Calculated properties

[r²SCAN+U] BaCoNb2O8 [P-1]: ⟨μ_spin(Co)⟩ including induced moments = 1 Bohr magnetons
[r2SCAN meta-GGA] La2TaRh3Ge4 [P-4m2]: bare Drude plasma energy = 3.35 eV, lowest unscreened intraband plasma energy over electric-field directions = 1.97 eV, lowest plasmon frequency = 15.70 eV, LSPR quality factor −ε′/ε″ (λ = 633 nm) = 0.03, fraction of incident sunlight absorbed by an opaque specimen = 45 %, visible light transmittance of a 10 nm film = 30 %
[HSE06 hybrid DFT] AlTaN2O [P4mm], at 10 GPa: computed band-gap energy = 2.2 eV
[r²SCAN+rVV10] Pa-3 PdAs2(111) on P21/c CaTiSiO5(100): minimum interfacial distance = 2.20 angstrom, interface dipole barrier = 0.36 eV
[DFT-LDA] YGe3 [Cmcm], (131) surface: work function Φ = 4.1 eV
[r²SCAN+rVV10] TlBr2F [C2/m] (remark: elastically unstable): stiffness matrix element C11 = 28.6 GPa, stiffness matrix element C12 = 20.8 GPa, stiffness matrix element C13 = 3.3 GPa, stiffness matrix element C22 = 39.7 GPa, stiffness matrix element C23 = 8.0 GPa, stiffness matrix element C33 = 13.0 GPa
[r2SCAN meta-GGA] ZrNbO4 [Cmmm]: principal EFG component Vzz at the Zr site = 5.76 ×10²¹ V/m², Zr quadrupolar asymmetry parameter ηQ = 0.79, absolute value of eQV_zz/h at the zirconium nucleus = 24.5 MHz, highest nuclear quadrupole resonance frequency of zirconium = 6.71 MHz, principal EFG component Vzz at the Nb site = -6.73 ×10²¹ V/m², Nb quadrupolar asymmetry parameter ηQ = 0.81
[DFT (PBEsol)] SrBeSi2As4 [I-4] (remark: doubtful: it relaxed to a cell whose proportions differ from the given one's by over 8%): lowest optical-branch frequency at the BZ center (negative for an imaginary mode) = -54.14 cm-1
[r2SCAN meta-GGA] PbMgSSe [C2/m]: lowest optical-branch frequency at the BZ center (negative for an imaginary mode) = 30.85 cm-1
[r2SCAN meta-GGA] Ni6GeAsP [P-62c]: magnetic moment = 0.0 Bohr magnetons per atom
[r²SCAN+U] TbCrTeO6 [P-31c], at 300 K: frequency at 50% cumulative lattice thermal conductivity for 100 nm grains = 91 cm-1, frequency at 90% cumulative lattice thermal conductivity for 100 nm grains = 323 cm-1
[r²SCAN with HSE06 band edges] SrSc2S4 [Pnma], Sc vacancy (VSc), site 4c at 0.06 0.25 0.39 (remark: further charges may be stable): zero-phonon line for electron capture in charge state +1 = 1.17 eV, classical barrier for nonradiative electron capture in the +1 charge state = 0.00 eV
[HSE06 hybrid DFT] α-quartz GeO2 [P3121], Si on Ge's site next to interstitial H (remark: the host may rearrange around Si_Ge–H_i(-1); the host may rearrange around H_i(-1)): Eb for (Si(Ge)–H(i))[-1] formed from Si(Ge)[0] + H(i)[-1] (positive means attraction) = 0.00 eV
[HSE06 hybrid DFT] Tm3B5O12 [Pmna], Ge on B's site, site 4h at 0 0.46 0.85 (remark: 4f levels left out): charge-state transition level (+1/-1) referenced to the VBM = 5.13 eV, charge-state transition level (+1/-1) under the CBM = 2.04 eV
[r²SCAN+rVV10] Y2Se2S [Immm]: me* (DOS) = 0.57 m_e, CB effective density of states at 300 K = 1.1e+19 per cm³, energy separation between the two lowest conduction bands = 1.74 eV, mh* = 0.50 m_e, effective hole mass for density of states calculations = 0.60 m_e, effective DOS Nv (T = 300 K) = 1.2e+19 per cm³
[r²SCAN+U] Ca2ZrMoO6 [P2_1/c]: high-frequency edge of the phonon DOS = 777 cm-1, DOS-weighted average phonon frequency ωav = 332 cm-1, θD (from mean phonon frequency) = 636 K, maximum phonon gap = 86 cm-1, zero-point energy = 61.7 meV atom⁻¹, constant-volume specific heat capacity at 298 K = 0.545 J/(g K)
[DFT (PBEsol)] PdPtNi6 [P-6m2], spins alternating (0001) planes: mean atomic volume = 12 Å3/atom
[HSE06 hybrid DFT] Ti2TaMo3 [Cmmm], +2% uniaxial strain along [100]: density of electronic states g(E) within roughly 0.2 eV on either side of the Fermi level = 1.055 states/eV per atom
[r2SCAN meta-GGA] Hf2TaNbN4 [P3m1]: intrinsic resistivity at 300 K = 64 micro-ohm cm
[r2SCAN meta-GGA] InLaPt2Al2 [P-3m1]: mean atomic volume = 20 Å3/atom
[DFT (PBEsol)] Cd2Si2SbAs3 [C2], temperature: 300: c-axis lattice thermal conductivity at 300 K (BTE, PBEsol) = 5.35 W/mK
[r²SCAN with HSE06 band edges] Cd3O2S [Cc], Cd-on-S antisite (CdS), in the growth that favours it most: formation energy in the 0 charge state with the Fermi level at the valence band maximum = 0.13 eV
[r²SCAN+U and HSE06] CrSnMoO6 [P4_2nm]: max. polar LO freq. = 785 cm-1
[r2SCAN meta-GGA] Mg14AlSb [P-6m2]: Fermi-level DOS including spin-orbit effects = 0.34 per eV per atom